Mn3 Rh4 Ti1 (space group P4/mmm) was studied in r2SCAN, where its product of resistivity and electron mean free path along the least favourable axis equals 55.4 ×10⁻¹⁶ Ω m².
Ca3Ni2Al2 (space group Pbcm) was studied in r2SCAN, where its product of resistivity and electron mean free path along the least favourable axis equals 65.5 ×10⁻¹⁶ Ω m².
Ge1 N3 Sc4 (space group P6_3/mmc) was studied in r2SCAN, where its product of resistivity and electron mean free path along the least favourable axis equals 126 ×10⁻¹⁶ Ω m².
Within r²SCAN+rVV10, P1 Ru1 Sr1 (space group P4/nmm) is found to have a product of resistivity and electron mean free path along the least favourable axis of 39.6 ×10⁻¹⁶ Ω m².
Within r2SCAN, Al5 La3 Ni1 (space group P-62m) is found to have a product of resistivity and electron mean free path along the least favourable axis of 28.5 ×10⁻¹⁶ Ω m².
Within r2SCAN, 3R-Pr5Ni19 is found to have a product of resistivity and electron mean free path along the least favourable axis of 27.3 ×10⁻¹⁶ Ω m² and a spin polarization of the current of 8 %.
As2 Ca1 Ni1 (space group I-4m2) was studied in r2SCAN, where its product of resistivity and electron mean free path along the least favourable axis equals 14.0 ×10⁻¹⁶ Ω m².
Within r2SCAN, Ba3RhIn2 (space group C2/c) is found to have a product of resistivity and electron mean free path along the least favourable axis of 86.1 ×10⁻¹⁶ Ω m².
BaMgIn2Ga2 (space group P-3m1) was studied in r2SCAN, where its product of resistivity and electron mean free path along the least favourable axis equals 27.1 ×10⁻¹⁶ Ω m².
Ga12 Mg3 Zn1 (space group P4/mmm) was studied in r2SCAN, where its product of resistivity and electron mean free path along the least favourable axis equals 11.3 ×10⁻¹⁶ Ω m².
Within r²SCAN+rVV10, Ag4Sn2Se5 (space group R-3m) is found to have a product of resistivity and electron mean free path along the least favourable axis of 98.8 ×10⁻¹⁶ Ω m².
As5 Ca2 Cu6 (space group I4/mmm) was studied in r2SCAN, where its product of resistivity and electron mean free path along the least favourable axis equals 31.3 ×10⁻¹⁶ Ω m².
Mo12NiAl3 (space group Pmmm) was studied in r2SCAN, where its product of resistivity and electron mean free path along the least favourable axis equals 40.6 ×10⁻¹⁶ Ω m².
Cu1 Te3 Y4 (space group Cmmm) was studied in r²SCAN+rVV10, where its product of resistivity and electron mean free path along the least favourable axis equals 33.5 ×10⁻¹⁶ Ω m².
Pd4 Sc3 Zn4 (space group Immm) was studied in r2SCAN, where its product of resistivity and electron mean free path along the least favourable axis equals 18.5 ×10⁻¹⁶ Ω m².
Within r2SCAN, Au1 Ba1 P1 Zn2 (space group I4mm) is found to have a product of resistivity and electron mean free path along the least favourable axis of 97.4 ×10⁻¹⁶ Ω m².